First-principles data

MgThV2O8 (space group P21) by r²SCAN+U -> total magnetic moment per formula unit 0.00 μ_B
Zr2VN3 (space group Immm) by r2SCAN meta-GGA -> magnetic moment 0.00 μB/formula unit